First-principles data

BaPdRhO6 (P312)
functional: DFT-r2SCAN
phonon free energy at 50 K: 65 meV atom⁻¹
phonon free energy at 100 K: 62 meV atom⁻¹
phonon free energy at 200 K: 52 meV atom⁻¹
phonon free energy at 298 K: 33 meV atom⁻¹
phonon free energy at 600 K: -58 meV atom⁻¹
phonon free energy at 1000 K: -235 meV atom⁻¹

Te2SO7 (Pmn2_1)
functional: r2SCAN+rVV10
phonon free energy at 50 K: 80 meV atom⁻¹
phonon free energy at 100 K: 77 meV atom⁻¹
phonon free energy at 200 K: 67 meV atom⁻¹
phonon free energy at 298 K: 50 meV atom⁻¹
phonon free energy at 600 K: -37 meV atom⁻¹
phonon free energy at 1000 K: -204 meV atom⁻¹

HfBeSi (P6_3/mmc)
functional: DFT-r2SCAN
phonon free energy at 50 K: 64 meV atom⁻¹
phonon free energy at 100 K: 63 meV atom⁻¹
phonon free energy at 200 K: 53 meV atom⁻¹
phonon free energy at 298 K: 35 meV atom⁻¹
phonon free energy at 600 K: -55 meV atom⁻¹
phonon free energy at 1000 K: -230 meV atom⁻¹

Ba3Co3(TeO6)(PO4)2 (P321)
functional: r2SCAN+U
phonon free energy at 50 K: 72 meV atom⁻¹
phonon free energy at 100 K: 69 meV atom⁻¹
phonon free energy at 200 K: 58 meV atom⁻¹
phonon free energy at 298 K: 39 meV atom⁻¹
phonon free energy at 600 K: -54 meV atom⁻¹
phonon free energy at 1000 K: -232 meV atom⁻¹